Calculated properties

1. Sr6Ru3O14 in P3, recoil-free γ-ray resonance absorption by ruthenium-99: r²SCAN average isomer shift relative to Ru metal 0.18 mm/s
2. Sc6Ru5In in Immm, recoil-free γ-ray resonance absorption by ruthenium-99: r²SCAN average isomer shift relative to Ru metal -0.13 mm/s
3. Nb2Ru3Sn in Cmmm, 99Ru Mössbauer spectrum: r²SCAN average isomer shift relative to Ru metal -0.26 mm/s